Computed values

non-crystalline HfSiNO (atomic ratio Hf:Si:N:O = 18.2:18.2:18.2:45.5), Ag_{i}
functional: HSE06 hybrid DFT
remark: this method missed its lab check in oxides; a learned potential made the glass; only 2 of 6 sites gave a value
standard deviation over sites of the vertical charge transition level above the VBM, charge +2 to +1: 0.27 eV

non-crystalline AlNO (atomic ratio Al:N:O = 42.9:14.3:42.9), Ni_{Al}
functional: HSE06 hybrid DFT
remark: this method missed its lab check in oxides; a learned potential made the glass; only 2 of 6 sites gave a value
standard deviation over sites of the vertical charge transition level above the VBM, charge +1 to 0: 0.60 eV
standard deviation over sites of the vertical charge transition level above the VBM, charge -1 to -2: 0.09 eV

non-crystalline Si3N4, electrons trapped by the film itself
functional: HSE06 hybrid DFT
remark: this method missed its lab check in oxides; a learned potential made the glass
standard deviation over sites of the vertical charge transition level above the VBM, charge -1 to 0: 0.46 eV
standard deviation over sites of the vertical charge transition level above the VBM, charge -2 to -1: 0.49 eV

non-crystalline TaO (atomic ratio Ta:O = 28.6:71.4), Na_{Ta}
functional: HSE06 hybrid DFT
remark: this method missed its lab check; a learned potential made the glass
standard deviation over sites of the vertical charge transition level above the VBM, charge -3 to -4: 0.26 eV

non-crystalline AlMgO (atomic ratio Al:Mg:O = 28.6:14.3:57.1), Os_{Mg}
functional: HSE06 hybrid DFT
remark: this method missed its lab check; a learned potential made the glass
standard deviation over sites of the vertical charge transition level above the VBM, charge +3 to +2: 0.32 eV
standard deviation over sites of the vertical charge transition level above the VBM, charge +2 to +1: 0.36 eV
standard deviation over sites of the vertical charge transition level above the VBM, charge +1 to +2: 0.54 eV
standard deviation over sites of the vertical charge transition level above the VBM, charge +1 to 0: 0.46 eV
standard deviation over sites of the vertical charge transition level above the VBM, charge 0 to +1: 0.43 eV
standard deviation over sites of the vertical charge transition level above the VBM, charge -1 to 0: 0.36 eV

non-crystalline SiO (atomic ratio Si:O = 33.3:66.7), electrons trapped by the film itself
functional: HSE06 hybrid DFT
remark: this method missed its lab check; a learned potential made the glass; HSE06 spreads holes too much in silica
standard deviation over sites of the vertical charge transition level above the VBM, charge -1 to 0: 0.79 eV
standard deviation over sites of the vertical charge transition level above the VBM, charge -2 to -1: 0.75 eV

non-crystalline AlHfO (atomic ratio Al:Hf:O = 25:12.5:62.5), Mo_{Al}
functional: HSE06 hybrid DFT
remark: this method missed its lab check; a learned potential made the glass
standard deviation over sites of the vertical charge transition level above the VBM, charge +3 to +2: 0.37 eV
standard deviation over sites of the vertical charge transition level above the VBM, charge +2 to +3: 0.34 eV
standard deviation over sites of the vertical charge transition level above the VBM, charge +2 to +1: 0.45 eV
standard deviation over sites of the vertical charge transition level above the VBM, charge +1 to +2: 0.31 eV
standard deviation over sites of the vertical charge transition level above the VBM, charge +1 to 0: 0.48 eV
standard deviation over sites of the vertical charge transition level above the VBM, charge 0 to +1: 0.54 eV

non-crystalline TiO (atomic ratio Ti:O = 33.3:66.7), Os_{Ti}
functional: HSE06 hybrid DFT
remark: this method missed its lab check; a learned potential made the glass
standard deviation over sites of the vertical charge transition level above the VBM, charge +2 to +1: 0.27 eV
standard deviation over sites of the vertical charge transition level above the VBM, charge +1 to +2: 0.20 eV
standard deviation over sites of the vertical charge transition level above the VBM, charge +1 to 0: 0.07 eV
standard deviation over sites of the vertical charge transition level above the VBM, charge 0 to +1: 0.20 eV
standard deviation over sites of the vertical charge transition level above the VBM, charge 0 to -1: 0.07 eV
standard deviation over sites of the vertical charge transition level above the VBM, charge -1 to 0: 0.16 eV

non-crystalline NbO (atomic ratio Nb:O = 28.6:71.4), Cu_{i}
functional: HSE06 hybrid DFT
remark: this method missed its lab check; a learned potential made the glass; often inside a band
standard deviation over sites of the vertical charge transition level above the VBM, charge +2 to +3: 0.08 eV

non-crystalline LaSiO (atomic ratio La:Si:O = 18.2:18.2:63.6), P_{La}
functional: HSE06 hybrid DFT
remark: this method missed its lab check; a learned potential made the glass
standard deviation over sites of the vertical charge transition level above the VBM, charge +1 to 0: 0.16 eV
standard deviation over sites of the vertical charge transition level above the VBM, charge 0 to +1: 0.22 eV
standard deviation over sites of the vertical charge transition level above the VBM, charge -1 to 0: 0.57 eV

amorphous InGaZnO4, As on In's site
functional: HSE06 hybrid DFT
remark: this method missed its lab check; a learned potential made the glass
standard deviation over sites of the vertical charge transition level above the VBM, charge +1 to +2: 0.40 eV
standard deviation over sites of the vertical charge transition level above the VBM, charge 0 to +1: 0.19 eV

non-crystalline SiNO (atomic ratio Si:N:O = 36.4:18.2:45.5), Te_{Si}
functional: HSE06 hybrid DFT
remark: this method missed its lab check in oxides; a learned potential made the glass; HSE06 spreads holes too much in silica; only 3 of 6 sites gave a value
standard deviation over sites of the vertical charge transition level above the VBM, charge +1 to 0: 0.10 eV

amorphous WO3, interstitial Cu
functional: HSE06 hybrid DFT
remark: this method missed its lab check; a learned potential made the glass
standard deviation over sites of the vertical charge transition level above the VBM, charge +2 to +1: 0.23 eV
standard deviation over sites of the vertical charge transition level above the VBM, charge +1 to +2: 0.34 eV